Calculations on K2Tl3NpO6 [C2/m, monoclinic] with r²SCAN+SOC yield a r2SCAN gap with the coupling of 0.74 eV.
With r²SCAN+SOC, we obtain for C6H13Cl2NO5 [P21] a r2SCAN gap with the coupling of 4.95 eV.
Calculations on CsAg2VO4 [I-42m] with r²SCAN+SOC yield a r2SCAN gap with the coupling of 1.96 eV.
Calculations on Ag3TaF8 [C2/c] with r²SCAN+SOC yield a r2SCAN gap with the coupling of 2.60 eV.
Calculations on C6H7ClO4S [P2_12_12_1, orthorhombic] with r²SCAN+SOC yield a r2SCAN gap with the coupling of 4.48 eV.
With r²SCAN+SOC, we obtain for Na4In3GaO8 [R-3m, rhombohedral] a r2SCAN gap with the coupling of 2.82 eV.
Calculations on CsYSe3O8 [P-1] with r²SCAN+SOC yield a r2SCAN gap with the coupling of 4.23 eV.
With r²SCAN+SOC, we obtain for In3TaO7 [P-1, triclinic] a r2SCAN gap with the coupling of 2.15 eV.